r2SCAN+D3(BJ) gives a two-dimensional (2D) nanosheet of monoclinic NbMn₂S₆ (niobium manganese sulfide) [C2/m] (1 layer) a cleavage energy of 0.38 J/m². rVV10 gives a two-dimensional (2D) nanosheet of trigonal PbI₂ (lead iodide) [P3m1] (3 layers) a cleavage energy of 0.26 J/m². HSE06+D3 predicts that a sheet of AuHS [Aem2] (2 layers) has a cleavage energy of 0.35 J/m². rVV10 gives a two-dimensional (2D) nanosheet of hexagonal Ni₃GaTe₂ (nickel gallium telluride) [P6₃/mmc] (4 layers) a cleavage energy of 0.57 J/m². r2SCAN+D3(BJ)-ATM predicts that a two-dimensional (2D) nanosheet of monoclinic TiMoSe₄ (titanium molybdenum selenide) [Cm] (4 layers) has a cleavage energy of 0.35 J/m². rVV10 gives a two-dimensional (2D) nanosheet of monoclinic InTaOBr₄ [C2] (2 layers) a cleavage energy of 0.31 J/m². HSE06+D3 predicts that a two-dimensional (2D) nanosheet of rhombohedral Te₂As₂S [R3̄m] (1 layer) has a cleavage energy of 0.26 J/m². PET-OMat-S+D3(BJ) (machine-learned potential) predicts that a two-dimensional (2D) nanosheet of trigonal RhTeBr [P3m1] (2 layers) has a cleavage energy of 0.42 J/m². SevenNet-l3i5+D3(BJ) (machine-learned potential) predicts that a two-dimensional (2D) nanosheet of monoclinic ZrPt₄S₅Se₅ [Cm] (2 layers) has a cleavage energy of 0.51 J/m². HSE06+D3 gives a two-dimensional (2D) nanosheet of monoclinic SnZnS₂ (tin zinc sulfide) [Cm] (2 layers) a cleavage energy of 0.30 J/m². r2SCAN+D3(BJ) predicts that a two-dimensional (2D) nanosheet of monoclinic Pt₂S₃Se [P2/m] (2 layers) has a cleavage energy of 0.44 J/m². rVV10 predicts that a two-dimensional (2D) nanosheet of rhombohedral GeP [R3̄m] (1 layer) has a cleavage energy of 0.39 J/m².